| crystal | space group | theory | remark | result |
|---|---|---|---|---|
| Ni8N | Fm-3m | r²SCAN | metallic, and in good metals electrons carry most of the heat | κe at 300 K (Wiedemann–Franz, PBEsol) 28 W m⁻¹ K⁻¹; B/G ratio 3.22; speed of sound (longitudinal) 5.95 km/s; transverse wave speed cT 2.79 km/s; average elastic wave velocity vm 3.14 km/s; Debye temp. 432 K; minimum lattice thermal conductivity 1.4 W m⁻¹ K⁻¹ |
| CaNiSn3 | I4mm | r²SCAN | metallic, and in good metals electrons carry most of the heat | electron thermal conductivity ke at 300 K (WF law) 30 W m⁻¹ K⁻¹; B/G ratio 3.43; speed of sound (longitudinal) 3.82 km/s; transverse wave speed cT 1.75 km/s; average elastic wave velocity vm 1.97 km/s; Debye temp. 204 K; minimum lattice thermal conductivity 0.49 W m⁻¹ K⁻¹ |
| Eu4Ir | I41/amd | r²SCAN | metallic, and in good metals electrons carry most of the heat | κe at 300 K (Wiedemann–Franz, PBEsol) 9.6 W m⁻¹ K⁻¹; B/G ratio 1.79; speed of sound (longitudinal) 2.43 km/s; transverse wave speed cT 1.38 km/s; average elastic wave velocity vm 1.53 km/s; Debye temp. 140 K; minimum lattice thermal conductivity 0.27 W m⁻¹ K⁻¹ |
| La2GaP | Cmcm | HSE06 | without scattering by electrons; metallic, and in good metals electrons carry most of the heat; the lattice part leaves out scattering by electrons, so may be too high | electronic part of the thermal conductivity (WF law, r2SCAN, 300 K) 8.30 W m⁻¹ K⁻¹; κL along a at 300 K (HSE06, BTE) 4.43 W m⁻¹ K⁻¹; lattice thermal conductivity along the b axis at 300 K from the Boltzmann transport equation with HSE06 2.23 W m⁻¹ K⁻¹; phonon thermal conductivity along c at 300 K from Boltzmann transport calculations with the HSE06 hybrid functional 5.17 W m⁻¹ K⁻¹; HSE06-BTE average κ_lat at 300 K with no isotope scattering 3.95 W m⁻¹ K⁻¹; κph at 300 K along the most thermally conductive direction, from the BTE at the HSE06 level 5.17 W m⁻¹ K⁻¹ |